Simulation summary

PbHgSe2 (No. 160) was studied in r²SCAN+D3(BJ), where its volume of the unit cell (hexagonal axes) equals 392.2 Å³ and its number of atoms in the cell equals 12.
ZnMnCr2O6 (R3) was studied in DFT-PBE, where its conventional cell volume (hexagonal axes) equals 295.8 Å³, its number of atoms in the cell equals 30 and its volume per atom equals 9.860 Å³.
YNiSi3 (No. 65) was studied in DFT-PBE, where its conventional cell volume (20 atoms) equals 327.2 Å³.
Within PBE+D3, orthorhombic lanthanum rhodate is found to have a cell volume (20 atoms) of 250.6 Å³.
RuFe2Ni (P4/mmm) was studied in DFT-PBEsol, where its unit-cell volume equals 46.20 Å³, its number of formula units Z equals 1 and its volume per atom equals 11.55 Å³.
Cs2SnHgBr6 (R-3) was studied in DFT (LDA), where its unit cell volume (hexagonal axes, Z = 3) equals 1030 Å³.
Within PBE+U, Fe6PbO8 (No. 139) is found to have a unit cell volume (30 atoms) of 452.7 Å³ and a volume per atom of 15.09 Å³.
Within PET-OMat-S (machine-learned potential), ordered CsGeCl1.5Br1.5 (No. 115) is found to have a unit cell volume of 331.0 Å³, a number of atoms in the cell of 10 and a volume per atom of 33.10 Å³.
Ta3W3Ti2 (Immm) was studied in hybrid DFT (HSE06), where its volume of the unit cell (Z = 2) equals 269.5 Å³.
PtIr (No. 59) was studied in HISS, where its unit cell volume (Z = 2) equals 57.54 Å³ and its volume per atom equals 14.39 Å³.
PuNi2Si2 (No. 139) was studied in DFT (r2SCAN), where its volume of the conventional unit cell equals 150.0 Å³, its number of formula units Z equals 2 and its volume per atom equals 15.00 Å³.
CaPtZn (No. 63) was studied in DFT (r2SCAN), where its cell volume V equals 237.4 Å³ and its number of formula units Z equals 4.